First-principles data

| formula | symmetry | expt. | theory | isochoric heat capacity (50 K) [J/(mol K)] | isochoric heat capacity (100 K) [J/(mol K)] | isochoric heat capacity (200 K) [J/(mol K)] | isochoric heat capacity (298 K) [J/(mol K)] | isochoric heat capacity (600 K) [J/(mol K)] | isochoric heat capacity (1000 K) [J/(mol K)] |
|---|---|---|---|---|---|---|---|---|---|
| Sr2CuRhO6 | #87 | - | r²SCAN | 38 | 99 | 174 | 208 | 237 | 245 |
| weberite-type La3NbO7 | #62 | - | r²SCAN | 46 | 109 | 189 | 226 | 260 | 268 |
| Ca3Fe2Si3O12 | #230 | heat capacity 351.9 J/(mol K) (andradite, 298 K, from fitted Cp equation, calorimetry) | r²SCAN+U | 24 | 110 | 260 | 346 | 446 | 478 |
| ErBO3 | C2/c | - | r²SCAN | 11.0 | 29.5 | 58.0 | 78.0 | 107.0 | 117.5 |
| stannite-type Cu2MgSnS4 | - | - | r²SCAN | 54.4 | 107.2 | 162.4 | 180.8 | 194.4 | 197.6 |
| Rb2TeSe2 | #36 | - | r²SCAN+rVV10 | 75.5 | 106.0 | 119.0 | 122.0 | 124.0 | 124.5 |
| RbAgZrSeS2 | #11 | - | r²SCAN+rVV10 | 54.0 | 99.0 | 132.0 | 141.0 | 147.6 | 148.8 |
| LuTa7O19 | #188 | - | r²SCAN | 86 | 216 | 402 | 502 | 616 | 651 |
| ScCu2 | #139 | - | r²SCAN | 21.9 | 48.3 | 66.0 | 70.5 | 73.8 | 74.4 |
| Dy(SeO3)Cl | Pnma | - | r²SCAN | 35.4 | 69.6 | 103.8 | 120.6 | 139.8 | 145.8 |
| Sc2Mo3O12 | Pbcn | - | r²SCAN | 70 | 155 | 260 | 314 | 384 | 408 |
| Sr(OH)Br | #12 | - | r²SCAN | 29.6 | 49.6 | 70.0 | 79.2 | 88.0 | 91.2 |
| ZnRh2Se4 | #227 | - | r²SCAN | 39.9 | 103.6 | 150.5 | 163.1 | 171.5 | 173.6 |
| Sr2Ca2SbAsO | #107 | - | r²SCAN+rVV10 | 57.4 | 113.4 | 151.9 | 163.1 | 171.5 | 173.6 |
| Ti5TaC6 | #12 | - | r²SCAN | 12 | 56 | 148 | 206 | 270 | 288 |
| TaO2 | #88 | - | r²SCAN | 9.0 | 24.3 | 45.9 | 57.6 | 69.3 | 72.9 |
| Ag7NiF12 | #148 | - | r²SCAN+U | 168 | 298 | 418 | 458 | 488 | 494 |
| SrNi2(AsO4)2 | #148 | - | r²SCAN+U | 44 | 108 | 194 | 242 | 296 | 313 |
| FeSbO2F2 | C2/c | - | r²SCAN+U | 19.8 | 55.2 | 100.8 | 121.8 | 141.6 | 146.4 |
| BiCr3(BO3)4 | R32 | - | r²SCAN+U | 32 | 104 | 228 | 308 | 420 | 466 |
| K2Li14Pb3O14 | #71 | - | r²SCAN | 86 | 228 | 482 | 624 | 762 | 802 |
| Mg2SiO4 | Fd-3m | heat capacity 113 J/(mol K) (ringwoodite, 300 K) | r²SCAN | 3.5 | 24.5 | 79.1 | 114.1 | 154.7 | 166.6 |
| Mn3AlTe6 | #6 | - | r²SCAN+rVV10 | 116 | 186 | 228 | 239 | 247 | 248 |
| SrCuCrS3 | #11 | - | r²SCAN | 33.0 | 81.0 | 124.2 | 137.4 | 146.4 | 148.2 |